compound	space group	system	method	result
LiSrSb	Pnma	p-type conduction	HSE06+SOC	highest power factor over relaxation time (300 K) 3.1 ×10¹⁰ W/(m K² s); highest power factor over relaxation time (600 K) 10 ×10¹⁰ W/(m K² s); highest power factor over relaxation time (900 K) 18 ×10¹⁰ W/(m K² s)
HfZrBiSb	-	film with its surfaces parallel to the (11-20) planes, about 10 Å thick, with Pb for the outermost Bi	rMS-RPBEl	density of states within about 0.2 eV of the Fermi level 0.650 states/eV per atom